Simulation summary

formula  symmetry  method  mean Bader charge (Ca) [e]  mean Bader charge (Al) [e]  mean Bader charge (Si) [e]  mean Bader charge (O) [e]
CaAl2Si3O10  #9  r²SCAN  1.69  2.58  3.34  -1.69